formula  space group  expt.  theory  birefringence  refractive index
rock-salt cadmium selenide  -  CdSe (P63mc): size of the birefringence 0.0195 (single crystal, at 2600 nm); CdSe (wurtzite, P63mc): refractive index 2.57 (single crystal)  r2SCANh, of the electrons alone, at long wavelengths  0.000  3.002
γ-iron orthosilicate  -  Fe2SiO4 (fayalite, Pnma): size of the birefringence 0.05 (at 589 nm, gamma minus alpha), refractive index 1.86 (at 589 nm, anisotropic crystal)  HSE06, on the structure from r2SCAN+U, of the electrons alone, at long wavelengths  0.005  1.957
orthorhombic Y2TiO5  #62  -  r2SCAN, of the electrons alone, at long wavelengths  0.046  2.034
monoclinic Ag3In2AlO6  #12  -  r2SCAN, of the electrons alone, at long wavelengths  0.081  2.275